Calculations on La1 O2 Rb1 (R3m) with DFT-r2SCAN yield a min. optical phonon freq. at Γ (imag. as negative) of 53.54 cm⁻¹, an average κL at room temperature of 4.583 W/(m K), a lattice thermal conductivity κ⊥ (normal to c) at room temperature of 5.483 W/(m K), a κL along the c axis at room temperature of 2.784 W/(m K) and an average lattice thermal conductivity of the isotopically pure crystal at room temperature of 4.595 W/(m K).

Calculations on C13H23BN2 (P2_1) with r²SCAN+rVV10 shifted to the HSE06 gap yield a direct absorption onset at α = 1 μm⁻¹ of 5.27 eV, a theoretical absorption onset relative to the band gap of 0.05 eV, a direct absorption onset at α = 10 μm⁻¹ of 5.33 eV, an α_dir(589 nm) of 0.00 per μm and a photovoltaic efficiency limit of a 0.5 μm film from direct optical transitions of 0.0 %.

With DFT-HSE06, we obtain for Ta5Cr (P4/mmm) a min. optical phonon freq. at Γ (imag. as negative) of 31.78 cm⁻¹.

With r²SCAN+rVV10, we obtain for Nb3Tc2 (I4/mmm) an atomic volume of 16.3 Å3/atom.